Simulation summary

[r2SCAN] Mn5Sn7 in I4mm (remark: the magnetic order is undecided): net magnetic moment μ = 0.9 μB per atom
[r²SCAN+rVV10] Ba₄RhO₂ in Cmcm, #63: density of electronic states at εF = 0.41 per eV per atom
[r2SCAN] TiFeGe in I4/mmm, #139: principal EFG component Vzz at the Ge site = 1.17 ×10²¹ V/m², electric field gradient asymmetry η at the germanium nucleus = 0.00, Ge NQCC (absolute value) = 5.53 MHz, highest zero-field quadrupole resonance frequency of the Ge nuclei = 0.921 MHz
[r²SCAN+rVV10] Mg₂HgCdSe₄ in I-42m, #121, absolute temperature 300 K: frequency at 50% cumulative lattice thermal conductivity for 100 nm grains = 63 cm^-1, frequency at 90% cumulative lattice thermal conductivity for 100 nm grains = 106 cm^-1